{"formula": "Mo2RhIr5", "sg": "Amm2", "xc": "r2SCAN", "modulus of rigidity (G) [GPa]": 193, "Young's modulus (Y) [GPa]": 491, "ν": 0.27, "density [g/cm^3]": 18.2, "bulk modulus of elasticity [GPa]": 354, "universal anisotropy index A^U": 0.09}